Computed values

* Cd3SbI3 (space group Pm): BLYP compression modulus 12 GPa
* Al1 Au2 Pd3 (space group Cmmm, orthorhombic): r2SCAN elastic modulus c11 220 GPa, elastic modulus c12 117 GPa, elastic modulus c13 160 GPa, elastic modulus c22 223 GPa, elastic modulus c23 158 GPa, elastic modulus c33 190 GPa
* Ca1 Cu1 S3 Y1 (space group Cmcm, orthorhombic): r²SCAN+SOC σa/τ (undoped, 900 K) 0.0011 ×10¹⁸ per Ω m s, σbb/τ at zero doping and T = 900 K 0.00035 ×10¹⁸ per Ω m s, ratio of c-axis electrical conductivity to relaxation time at 900 K without doping 0.00044 ×10¹⁸ per Ω m s
* N1 Y3 Zn1 (space group Pm3̄m, cubic), (210) slab, outermost layer Y (out of Y₂N), subsurface YZn: r2SCAN vacuum work function 2.72 eV
* Ca2 N4 Nb1 Ta1 (space group P2/m, monoclinic): r2SCAN Ta-site Vzz -4.36 ×10²¹ V/m², Ta quadrupolar asymmetry parameter ηQ 0.31, magnitude of CQ(Ta) 334 MHz, frequency of the uppermost Ta NQR line 71.0 MHz, Nb-site Vzz -2.68 ×10²¹ V/m², Nb quadrupolar asymmetry parameter ηQ 0.10
* Mg2 Rh3 Sb2 (space group R3m, rhombohedral): r2SCAN bare Drude plasma energy 3.81 eV, minimum principal-axis bare plasma energy ħω_p,min 2.62 eV, lowest plasmon energy 18.24 eV, −Re(ε)/Im(ε) at a wavelength of 633 nm 0.32, opaque-surface solar absorptance α_sol 47 %, luminous transmittance T_lum for a 10 nm thin film 39 %
* C1 N1 Ti3 W1 (space group Amm2, orthorhombic): PBEsol atomic volume 12.3 Å³/atom
* Li1 O8 (space group R3̄m, rhombohedral): r2SCAN shear modulus 11.2 GPa, elastic modulus 28.2 GPa, Poisson ratio (ν) 0.26, crystal density 2.05 g/cm3, inverse volume compressibility 19.1 GPa, Ranganathan–Ostoja-Starzewski anisotropy index 0.38